Computed values

Within r²SCAN+rVV10, orthorhombic Tb$_2$TeS$_2$ (space group No. 71) is found to have a volume per atom of 30.1 A^3/atom.

Within r²SCAN, orthorhombic ordered In$_{0.5}$Ga$_{0.5}$P (space group No. 65) (P = 3 GPa) is found to have an average ε$_∞$ of 8.781 and a zero-frequency electronic refractive index (directional average) of 2.963.

monoclinic Ni$_8$GeAs$_2$ (space group No. 12) was studied in r²SCAN, where its G equals 42.2 GPa, its Young modulus equals 118 GPa, its Poisson's ratio ν equals 0.39, its crystal density equals 9.02 g/cc, its bulk modulus equals 183 GPa and its universal elastic anisotropy index equals 3.8.

Within GFN1-xTB (tight binding), monoclinic ordered Sn$_{0.5}$Si$_{2.5}$N$_4$ (space group No. 6) is found to have a lowest optical phonon frequency at Γ (imaginary shown as negative) of 94.31 cm⁻¹.

Within r²SCAN, orthorhombic MnFe$_{14}$Zn (space group No. 65) is found to have an occupation n_3d per Mn atom of 5.8, a centroid of the occupied Mn 3d PDOS (E$_F$ = 0) of -1.94 eV, an occupation n_3d per Fe atom of 6.8, a centroid of the occupied Fe 3d PDOS (E$_F$ = 0) of -2.34 eV, an occupation n_3d per Zn atom of 9.9 and a centroid of the occupied Zn 3d PDOS (E$_F$ = 0) of -7.35 eV.

Within BLYP, trigonal BaFeRhO$_6$ (space group No. 149) (P = 4.5 GPa) (remark: doubtful) is found to have a volume per atom of 14.2 A^3/atom.

Within r²SCAN+rVV10, monoclinic Y$_6$Si$_2$TeSe$_3$ (space group No. 12) is found to have an average Bader volume per Y atom of 16.2 Å^3, an average Bader volume per Si atom of 34.3 Å^3, an average Bader volume per Te atom of 37.7 Å^3 and an average Bader volume per Se atom of 32.9 Å^3.

Within r²SCAN+rVV10 with HSE06 band edges, tetragonal Ba$_2$PbO$_4$ (001) on a sillenite Bi$_{12}$SiO$_{20}$ (100) substrate is found to have a valence band lineup (Ba$_2$PbO$_4$ measured from Bi$_{12}$SiO$_{20}$) of -0.313 eV and a conduction band lineup (Ba$_2$PbO$_4$ measured from Bi$_{12}$SiO$_{20}$) of -1.27 eV.

Within r²SCAN, $\mathrm{B_{Si}}$–$\mathrm{F_{O}}$ in sinoite (Si$_2$N$_2$O) is found to have a pair binding energy for ($\mathrm{B_{Si}}$–$\mathrm{F_{O}}$)$^{0}$ from $\mathrm{B_{Si}}^{-}$ + $\mathrm{F_{O}}^{+}$ (energy released on pairing) of 2.79 eV.

As measured, LiCrP2O7 (P21) has a density of 3.09 g/cm³ (calculated from X-ray cell, X-ray diffraction). Within r²SCAN+U, monoclinic LiCrP$_2$O$_7$ (space group No. 4) is found to have a G of 54.9 GPa, a Young modulus of 133 GPa, a Poisson's ratio ν of 0.21, a crystal density of 3.07 g/cc, a bulk modulus of 70.1 GPa and a universal elastic anisotropy index of 0.85.

Within r²SCAN+rVV10 with HSE06 band edges, C vacancy in C6H4CsNO3 (space group P21/c) (site 4e at 0.49 0.0 0.66, in equilibrium with the phases into which the crystal would decompose) (remark: further charges may be stable) is found to have a formation energy in the +1 charge state with the Fermi level at the valence band maximum of -0.50 eV and a formation energy in the 0 charge state with the Fermi level at the valence band maximum of 0.46 eV.

trigonal K$_2$LiCrBr$_6$ (space group No. 164) was studied in r²SCAN+U+rVV10, where its volume per atom equals 28.4 A^3/atom.

KAgHfCl6 (space group P-31c) was studied in r²SCAN+rVV10, where its E above hull equals 31 meV atom⁻¹, its cohesive energy (E$_{coh}$) equals 3.96 eV atom⁻¹, its crystal density equals 3.48 g/cc and its DFT+SOC formation energy equals -1.887 eV atom⁻¹.

CaSn(BO3)2 (space group R-3) (at 600 K) was studied in r²SCAN, where its κ$_L$,a equals 6.3 W/(m·K), its κ$_L$ along b equals 6.3 W/(m·K) and its phonon thermal conductivity parallel to c equals 3.7 W/(m·K).

Within HSE, monoclinic PdAs$_2$ (space group No. 15) is found to have a calculated energy band gap of 0.78 eV.

Within WC, orthorhombic SrTaNO$_2$ (space group No. 26) is found to have a harmonic mean of the directional hole effective masses of 0.717 m_e.